First-principles data

According to DFT (r2SCAN), CrB-type molybdenum monoboride has a volume of the conventional unit cell (Z = 4) of 82.48 Å³.

At the PET-OMat-S (machine-learned potential) level, LaPt2Zn4 in P42/mnm shows a volume of the unit cell (14 atoms) of 254.0 Å³.

According to r2SCAN+U, KBaTiF6 in C2/c has a unit-cell volume of 660.2 Å³ and a number of atoms in the cell of 36.

According to r2SCAN+rVV10, Co2PoI5 in P1 has a unit cell volume (16 atoms) of 490.4 Å³.

According to DFT (r2SCAN), LaHfSbO6 in P312 has a cell volume of 129.9 Å³, a number of formula units Z of 1 and a volume per atom of 14.43 Å³.

At the DFT (r2SCAN) level, cubic SrSnO3 in Pm-3m shows a cell volume V (Z = 1) of 67.27 Å³.

According to rev-vdW-DF2, WVSSe2Te in P3m1 has a volume of the unit cell (Z = 2) of 247.6 Å³.

According to hybrid DFT (HSE06), Ni5O6 in C2/m has a unit cell volume of 210.3 Å³ and a number of atoms in the cell of 22.

According to DFT (r2SCAN), AuCuIn2Te4 in Fmm2 has a cell volume (32 atoms) of 1017 Å³ and a volume per atom of 31.77 Å³.

At the DFT (r2SCAN) level, Hf2GeN in P63/mmc shows a conventional cell volume (8 atoms) of 121.4 Å³.

According to DFT (r2SCAN), zinc metaborate in I-4 has a unit-cell volume of 116.1 Å³ and a number of formula units Z of 2.

According to DFT (r2SCAN), ScPt2Al3 in P6/mmm has a cell volume V of 99.48 Å³ and a number of formula units Z of 1.

According to DFT (r2SCAN), La3S4 in I-43d has a volume of the unit cell of 671.7 Å³, a number of atoms in the cell of 28 and a volume per atom of 23.99 Å³.

According to rev-vdW-DF2, Ge6PbTe8 in R-3 has a cell volume (hexagonal axes, Z = 3) of 1378 Å³.

At the hybrid DFT (HSE06) level, W3TaRh2 in Fmm2 shows a volume of the unit cell of 381.1 Å³ and a number of atoms in the cell of 24.

According to MACE-MPA-0 (machine-learned potential), PbZnSeTe in R3m has a unit cell volume (hexagonal axes) of 413.8 Å³ and a number of formula units Z of 3.

At the DFT (r2SCAN) level, OsSi2P4 in P21 shows a volume of the conventional unit cell of 458.9 Å³, a number of formula units Z of 4 and a volume per atom of 16.39 Å³.

At the DFT (r2SCAN) level, TaRu2Al in I-4m2 shows a unit cell volume (8 atoms) of 117.3 Å³.

At the DFT (r2SCAN) level, Cs2GeSi in Ibca shows a volume of the conventional unit cell (64 atoms) of 2456 Å³.

According to AM05, ZnCd2HgS3Se in Pm has a unit cell volume of 195.8 Å³ and a number of formula units Z of 1.

At the r2SCAN0 level, RbInS2 in C2/c shows a cell volume V (Z = 16) of 1907 Å³ and a volume per atom of 29.79 Å³.

According to DFT (LDA), Ca2PbSnF8 in P4mm has a cell volume V (Z = 1) of 170.0 Å³.

At the DFT-PBEsol level, Zn2SeTe in Pmm2 shows a volume of the unit cell of 300.6 Å³ and a number of formula units Z of 3.

At the DFT (r2SCAN) level, Nb4Cr3Ru in Pmmm shows a unit-cell volume (Z = 1) of 120.7 Å³.

According to r2SCANh, iodine(I) chloride in P21/c has a volume of the conventional unit cell (Z = 8) of 597.4 Å³.

According to DFT (r2SCAN), Ba2Zn2GaGe in P-6m2 has a unit-cell volume (6 atoms) of 169.0 Å³ and a volume per atom of 28.16 Å³.

According to DFT-PBEsol, Dy2FeRu3Si4 in C222 has a cell volume V of 316.3 Å³ and a number of formula units Z of 2.

According to DFT-PBEsol, BaNiS2 in P4/nmm has a unit cell volume of 164.9 Å³ and a number of formula units Z of 2.

At the DFT (r2SCAN) level, ScTaGe in P4/nmm shows a volume of the conventional unit cell (6 atoms) of 113.6 Å³.

At the DFT-PBEsol level, AsGa2AlN4 in P-42m shows a volume of the unit cell of 96.68 Å³ and a number of atoms in the cell of 8.

According to hybrid DFT (HSE06), Sr2Bi3 in Immm has a unit cell volume (Z = 2) of 355.1 Å³.

At the DFT (r2SCAN) level, RuAsP in Pmn21 shows a volume of the unit cell (6 atoms) of 94.15 Å³ and a volume per atom of 15.69 Å³.